Calculated properties

When IrNiW (Ama2) is calculated with r²SCAN, the net magnetic moment is 0.00 μB/atom.
We ran r²SCAN on TlGaO2 (Cmce) and found that its net magnetic moment is 0.00 μB/atom.
We ran r²SCAN on PbFCl-type LaSF and found that its net magnetic moment is 0.00 μB/atom.
When Ni3Li2I2O12 (R-3) is calculated with r²SCAN, the net magnetic moment is 0.00 μB/atom.
When AlSnSbO6 (P312) is calculated with HSE, the net magnetic moment is 0.00 μB/atom.
We ran HSE on BeSO4 (Pc) and found that its net magnetic moment is 0.00 μB/atom.
When NaK2BP2 (C2/m) is calculated with GGA-PBE, the net magnetic moment is 0.00 μB/atom.
When TlCs3Cl4 (Pm-3m) is calculated with r²SCAN, the net magnetic moment is 0.00 μB/atom.